Simulation summary

crystal & space group & theory & surface energy γ [J/m^2] \\
\hline
tetragonal ordered In0.2Al0.8P (120) & No. 82 & r2SCAN+rVV10 & 1.10 \\
orthorhombic Cd2ZnSe2S (010) & No. 36 & DFT-r2SCAN & 0.37 \\